DFT results

Calculations on Zr₂CoAg intermetallic (Amm2, orthorhombic) with PET-OMat-S (machine-learned potential) yield a unit-cell volume (Z = 2) of 148.7 Å³.
Calculations on CuAgHgSnSe₄ (I4̄, tetragonal) with PBEsol yield a unit-cell volume (Z = 2) of 410.6 Å³.